Calculated properties

When intermetallic Li$_{2}$RuCdSn [R3m] is calculated with r2SCAN+rVV10, the cell volume (hexagonal axes, Z = 3) is 249.7 Å³.

We ran rev-vdW-DF2 on ordered SnS$_{1.25}$Te$_{0.75}$ [P3m1] and found that its cell volume is 313.6 Å³ and its number of atoms in the cell is 12.

When PbCa2NP [P4/mmm] is calculated with r2SCAN meta-GGA, the cell volume is 108.8 Å³, the number of formula units Z is 1 and the volume per atom is 21.76 Å³.

We ran r2SCAN meta-GGA on intermetallic Zr$_{2}$Cu$_{2}$In [P4$_{2}$/mnm] and found that its cell volume is 356.8 Å³ and its number of formula units Z is 4.

We ran DFT-LDA on rhombohedral MoS$_{2}$ and found that its cell volume (hexagonal axes, 9 atoms) is 152.2 Å³.

When intermetallic LuPtIn [P$\bar{6}$2m] is calculated with r2SCAN meta-GGA, the cell volume is 186.8 Å³ and the number of formula units Z is 3.

We ran SevenNet-l3i5 (machine-learned potential) on intermetallic NbPtAu [Cmcm] and found that its cell volume is 203.5 Å³ and its number of atoms in the cell is 12.

We ran SOGGA on CdZrO$_{3}$ (cadmium zirconium oxide) [Pnma] and found that its cell volume (20 atoms) is 249.4 Å³.

We ran optB88-vdW on WRuC (tungsten ruthenium carbide) [R3m] and found that its cell volume (hexagonal axes) is 106.7 Å³ and its number of formula units Z is 3.

When CaF2-type PtGa$_{2}$ is calculated with DFT (PBEsol), the cell volume is 207.4 Å³ and the number of formula units Z is 4.

When Cs$_{2}$SrCaI$_{2}$Br$_{4}$ [I4/mmm] is calculated with HSE06 hybrid DFT, the cell volume is 873.9 Å³ and the number of formula units Z is 2.

When ZnCd$_{2}$In$_{3}$P$_{3}$Se$_{3}$ [Cm] is calculated with DFT (PBEsol), the cell volume is 618.4 Å³, the number of atoms in the cell is 24 and the volume per atom is 25.77 Å³.